DFT results

Task: estimate the r²SCAN result for tetragonal CaFe2Se4 in P4/nbm.
Answer: enthalpy of formation -0.9 eV atom⁻¹

Q: What does r²SCAN give for NdRh6InB2 in P4/mmm?
A: The enthalpy of formation is -0.6 eV atom⁻¹.

Task: estimate the r²SCAN result for monoclinic Cr5NaSe8 in C2/m.
Answer: enthalpy of formation -0.9 eV atom⁻¹

Q: What does rev-vdW-DF2 give for monoclinic CdClO2Tl in P2_1/m (spin-paired calculation)?
A: The enthalpy of formation is -0.9 eV atom⁻¹.

Task: estimate the r2SCAN+rVV10 result for rhombohedral AuCsF6 in R-3.
Answer: enthalpy of formation -1.7 eV atom⁻¹

Q: What does r2SCAN+rVV10 give for rhombohedral BiIRa2 in R-3m?
A: The enthalpy of formation is -1.5 eV atom⁻¹.

Q: What does GGA-PBEsol give for tetragonal C2HfSi in P-4m2?
A: The enthalpy of formation is 0.1 eV atom⁻¹.

Task: estimate the r2SCAN+rVV10 result for orthorhombic P2Zr in Pnma.
Answer: enthalpy of formation -1.1 eV atom⁻¹